r2SCAN meta-GGA run on Na2Se in Pn-3m finished: unit cell volume (Z = 2) = 244.4 Å³
DFT (PBEsol) run on MgCd2ZnO4 in P3m1 finished: volume of the unit cell (8 atoms) = 111.9 Å³
SevenNet-l3i5 (machine-learned potential) run on MgHfO3 in R3c finished: unit cell volume (hexagonal axes) = 348.0 Å³, number of atoms in the cell = 30
DFT-LDA run on TlCuAgInCl6 in R3 finished: volume of the unit cell (hexagonal axes) = 744.9 Å³, number of formula units Z = 3
r2SCAN+D3(BJ) run on triclinic C15H30InN3O3S3 in #2 finished: cell volume V = 1077 Å³, number of atoms in the cell = 110, volume per atom = 9.791 Å³
r2SCAN+D3(BJ)-ATM run on trigonal Ge3Ga3Sb3SeS2 in #157 finished: unit cell volume (12 atoms) = 318.2 Å³, volume per atom = 26.52 Å³
SCAN run on hexagonal zinc(II) selenide in #180 finished: cell volume V = 122.3 Å³, number of atoms in the cell = 6
HSE06 hybrid DFT run on rhombohedral Sc6TeO12 in #148 finished: unit cell volume (hexagonal axes) = 648.7 Å³, number of formula units Z = 3